Calculated properties

According to r²SCAN, a neutral Sc vacancy in ScTiFe4 (F-43m) (Sc-rich) has a unrelaxed formation energy of 4.23 eV and a change of net moment of -0.1 μB.
According to r²SCAN, a neutral O vacancy in orthorhombic LaInO3 (Pnma) (site 8d at 0.2 0.56 0.7, O-rich) has a unrelaxed formation energy of 5.33 eV and a change of net moment of 0.0 μB.
According to r²SCAN+rVV10, a neutral Se vacancy in La3Se4 (I-43d) (Se-rich) has a unrelaxed formation energy of 4.41 eV.
At the r²SCAN level, a neutral vacancy ($\mathrm{V_{La}}$) in dhcp La (site 2a at 0 0 0, La-rich) shows a unrelaxed formation energy of 1.57 eV.
At the r²SCAN level, a neutral missing Mn atom ($\mathrm{V_{Mn}}$) in orthorhombic Mn$_{5}$ON$_{4}$ (Immm) (site 4i at 0 0 0.39, Mn-rich) shows a unrelaxed formation energy of 2.58 eV and a change of net moment of 5 μB.
According to r²SCAN, a neutral missing Au atom ($\mathrm{V_{Au}}$) in cubic AuGa$_{2}$ (Fm-3m) (Au-rich) has a unrelaxed formation energy of 2.04 eV.
At the r²SCAN level, a neutral missing Ba atom ($\mathrm{V_{Ba}}$) in rhombohedral Ba$_{2}$MgB$_{6}$O$_{12}$ (R-3) (Ba-rich) shows a unrelaxed formation energy of 12.15 eV and a change of net moment of 2 μB.
According to r²SCAN, a neutral O vacancy in La3CuO6 (P2/m) (site 2j at 0.5 0.25 0, O-rich) has a unrelaxed formation energy of 4.55 eV.